Calculated properties

1. BaCa2In6O12 (space group P-6, hexagonal): r2SCAN meta-GGA electron effective mass 0.28 m_0
2. Cs3ScF6 (space group Fm-3m), on the lattice of Cs3TbF6: mTASK (remark: doubtful) electron effective mass 7.83 m_0
3. K2TmPuO6 (space group Fm-3m): r2SCAN meta-GGA electron effective mass 12.00 m_0
4. MnHfO3 (space group R-3, rhombohedral): HSE06 hybrid DFT electron effective mass 0.44 m_0
5. Sr2Mn(BO3)2 (space group R-3m, rhombohedral): r2SCAN+U electron effective mass 0.51 m_0
6. K2CaZnSTe2 (space group Cm): DFT-LDA electron effective mass 0.24 m_0
7. CaYAl3O7 (space group P21, monoclinic): r2SCAN meta-GGA electron effective mass 0.51 m_0
8. AuInTe2 (space group I-42m, tetragonal): mBEEF electron effective mass 0.28 m_0
9. In2AlP2As (space group P3m1, trigonal), biaxially strained by +1.6% in the (0001) plane, cell otherwise fixed: HSE06 hybrid DFT electron effective mass 0.10 m_0
10. Hf2PtNiGe2 (space group R3m, rhombohedral), in the Ti2PtNiGe2 lattice: HSE06 hybrid DFT electron effective mass 0.95 m_0
11. ordered Hg0.5Zn0.5SiP2 (space group I-4, tetragonal): r2SCAN+D3(BJ) (remark: doubtful) electron effective mass 0.31 m_0
12. NaCa2BiO5 (space group Immm): TASK electron effective mass 0.81 m_0
13. RuSi2 (space group Cmce, orthorhombic): r2SCAN meta-GGA electron effective mass 1.30 m_0
14. KLiMnCl6 (space group P312, trigonal): SCAN+rVV10 (remark: doubtful) electron effective mass 6.87 m_0
15. Li2UNpN4 (space group I-4m2, tetragonal): r2SCAN meta-GGA electron effective mass 8.90 m_0
16. Ba3CeRe2N8 (space group P-3m1, trigonal): r2SCAN meta-GGA electron effective mass 34.00 m_0
17. InPO4 (space group I41/amd, tetragonal): r2SCAN+rVV10 electron effective mass 0.36 m_0
18. CaVF7 (space group P21/m, monoclinic): r2SCAN meta-GGA electron effective mass 16.00 m_0
19. Cs2KInBr4 (space group P2/m, monoclinic): r2SCAN meta-GGA electron effective mass 0.62 m_0
20. V2O3 (space group P-1, triclinic): r2SCAN+U electron effective mass 6.70 m_0
21. Ga4Al2As3P3 (space group C2, monoclinic): DFT-LDA (remark: doubtful) electron effective mass 0.26 m_0
22. Cs2ZrCl6 (space group P-3m1, trigonal): HSE12+SOC (remark: doubtful) electron effective mass 2.54 m_0
23. Ag3Mg2F7 (space group I4/mmm): r2SCAN meta-GGA electron effective mass 0.50 m_0
24. VOCl3 (space group Pnma, orthorhombic): r2SCAN+rVV10 electron effective mass 15.00 m_0
25. Ag3InF8 (space group P1, triclinic): r2SCAN meta-GGA electron effective mass 0.82 m_0
26. C6H12MnN8O4 (space group P-1, triclinic): r2SCAN+rVV10 electron effective mass 1.90 m_0
27. GePbSi3C4Sn (space group P1, triclinic): DFT (PBEsol) electron effective mass 0.35 m_0
28. chalcopyrite ZnSiN2: MVS electron effective mass 0.37 m_0
29. Ca2ScAgS4 (space group P2/m), -1.2% uniaxial strain along [100]: HSE06 hybrid DFT (remark: doubtful) electron effective mass 0.56 m_0
30. MnO2 (space group R-3m): r2SCAN+U+rVV10 electron effective mass 0.97 m_0
31. delafossite AgAlO2 (space group R-3m, rhombohedral): r2SCAN+D3(BJ) electron effective mass 0.52 m_0
32. SrCa2N2 (space group P-3m1, trigonal): r2SCAN meta-GGA electron effective mass 0.37 m_0